DFT results

According to r2SCAN+rVV10, Sc<sub>4</sub>AlN<sub>5</sub> (No. 71) has a unit cell volume (20 atoms) of 215.0 Å³ and a volume per atom of 10.75 Å³.
At the r2SCAN+rVV10 level, Fr2PbCl4 (I4/mmm) shows a cell volume V (Z = 2) of 550.9 Å³.
According to DFT-PBEsol, CaCl<sub>2</sub> (No. 60) has a cell volume V of 324.4 Å³ and a number of formula units Z of 4.
At the r2SCAN+rVV10 level, RbBa2PCl2 (P63/mmc) shows a volume of the conventional unit cell (Z = 2) of 421.3 Å³.
At the optB88-vdW level, Zr<sub>3</sub>CN<sub>2</sub> (No. 12) shows a conventional cell volume of 151.1 Å³ and a number of atoms in the cell of 12.
According to DFT-r2SCAN, CaNi7Pt48Zn7Sn (F-43m) has a volume of the conventional unit cell of 3796 Å³, a number of formula units Z of 4 and a volume per atom of 14.83 Å³.
At the DFT-r2SCAN level, Mn<sub>4</sub>Al<sub>3</sub> (No. 139) shows a unit cell volume of 164.6 Å³ and a number of atoms in the cell of 14.
According to optB88-vdW, GeSn6C7 (R3m) has a unit cell volume (hexagonal axes) of 708.7 Å³ and a number of formula units Z of 3.
According to DFT-PBEsol, Ra<sub>8</sub>Hg<sub>4</sub>Sn<sub>3</sub>Bi (No. 221) has a volume of the unit cell of 617.4 Å³ and a number of formula units Z of 1.
According to DFT-HSE06, Ni<sub>3</sub>AuZn (No. 15) has a conventional cell volume (20 atoms) of 248.9 Å³.
According to DFT-r2SCAN, Sc<sub>8</sub>P<sub>3</sub>Te<sub>3</sub>Se (No. 166) has a volume of the unit cell (hexagonal axes) of 1020 Å³ and a number of atoms in the cell of 45.
At the DFT-r2SCAN level, USn2Sb (P4/mmm) shows a cell volume V of 102.4 Å³ and a number of atoms in the cell of 4.
According to DFT-r2SCAN, Ag3BiO3 (I41) has a cell volume of 1790 Å³ and a number of formula units Z of 16.
At the DFT-PBEsol level, In<sub>3</sub>Ga<sub>3</sub>PAs<sub>5</sub> (No. 1) shows a unit cell volume of 298.2 Å³ and a number of atoms in the cell of 12.
According to DFT-PBE, Sc<sub>2</sub>Be<sub>15</sub>Al<sub>2</sub> (No. 166) has a volume of the unit cell (hexagonal axes, 57 atoms) of 585.4 Å³.
At the SevenNet-0 (machine-learned potential) level, CoAuAgSn<sub>2</sub> (No. 156) (remark: doubtful: it relaxed to a cell whose proportions differ from the given one's by over 8%) shows a unit-cell volume of 99.98 Å³ and a number of formula units Z of 1.